Computed values

At the HSEsol level, alpha-VIr (Cmmm) shows a spin moment of V of 0.71 μB.
At the DFT (r2SCAN) level, PtIn2 (C2/m, No. 12) shows a mean Bader charge (Pt) of -1.17 e and a mean Bader charge (In) of 0.59 e.
According to hybrid DFT (HSE06), K2NaV5O14·5H2O (P-1, No. 2) has a theoretical least direct gap of 3.74 eV and a theoretical band gap with spin-orbit coupling of 3.74 eV.
According to DFT (r2SCAN), Ti2Ni2GaBi (I-42d, No. 122) (remark: signs depend on the cell's orientation) has a piezoelectric stress coefficient (e14) of 0.51 C/m² and a piezoelectric stress coefficient (e36) of 0.61 C/m².
At the DFT (r2SCAN) level, GeAsS glass (atomic ratio Ge:As:S = 6:15:79) (remark: a learned potential made the glass) shows a static dielectric constant of 6.05.
At the DFT (r2SCAN) level, La2PtAu3Zn4 (P-4m2, No. 115) shows a reflectance (450 nm) of 59 %, a reflectance (550 nm) of 58 %, a reflectance (633 nm) of 62 % and a reflectance (650 nm) of 63 %.
According to DFT-PBEsol, Rb2CaF2I2 (I4/mmm, No. 139) has a mean electron effective mass of 0.33 m_e.
According to DFT (r2SCAN), PbAlSbO6 (P-31c, No. 163) has an energy above hull of 17 meV/atom, a cohesive energy of 4.74 eV/atom, a density of 7.35 g/cm³ and a formation energy with spin-orbit coupling of -1.812 eV/atom.
At the DFT-PBEsol level, ZnHfN2 (I-42d) (+1.6% biaxial strain in the (001) plane) shows a lowest optical phonon at the zone centre (negative if imaginary) of 136.4 cm⁻¹, a mean electronic relative permittivity of 6.896, a long-wavelength refractive index (mean over directions) of 2.626 and a birefringence (extraordinary less ordinary index) of 0.020.
According to hybrid DFT (HSE06), a gallium–gallium defect pair (Ga_Sb–Ga_Sb) in zinc-blende GaSb (F-43m, No. 216) (remark: Ga_Sb(0) may not be converged) has a binding energy (positive if they attract) (Fermi level at the valence band's top) of -0.01 eV and a binding energy (positive if they attract) (between neutral defects) of -0.01 eV.
According to r2SCAN+rVV10, ordered Ba6Ga1.5Al0.5TeO12 (Amm2, No. 38) has a bulk modulus of 90 GPa.
At the DFT (r2SCAN) level, Mg5Pd2Zn5 (Immm) shows a volume of 17 Å³/atom.
According to r2SCAN+rVV10, Si–Li–Y–O glass (22.5 at.% Si, 11.6 at.% Li, 6 at.% Y and 59.8 at.% O) (remark: a learned potential made the glass) has a density of 2.95 g/cm³.
According to DFT (r2SCAN), SrAu3Ga3 (Pmmn, No. 59) has a resistivity times mean free path along worst axis of 21.8 ×10⁻¹⁶ Ω m².
According to DFT (r2SCAN), Ba8IrPdPt2 (Cmmm, No. 65) has a width of hyperbolic range of 0.00 eV and a mean interband ε2 from 800 to 2500 nm of 19.
According to r2SCAN+rVV10, CsCuNpS3 (Cmcm) has an energy above hull of 0.0 meV/atom, a cohesive energy of 4.73 eV/atom, a density of 5.67 g/cm³ and a formation energy with spin-orbit coupling of -1.542 eV/atom.